Crystal & Symmetry & Case & Theory & Isomer shift against InSb (Sb) [mm/s] & Quadrupole coupling (Sb) [mm/s] & Field gradient Vzz (Sb) [×10²¹ V/m²] \\
\hline
Bi11Sb & Cm & 121Sb Mössbauer spectrum & r2SCAN+rVV10 & -2.40 & 2.42 & -5.51 \\